| crystal | symmetry | system | functional | surface IP [eV] |
|---|---|---|---|---|
| Sr$_{2}$Mn$_{2}$SnO$_{8}$ | C2/m | (31$\bar{1}$) face, top layer 2 O, then Mn, from the bulk band edges | r²SCAN+U | 5.84 |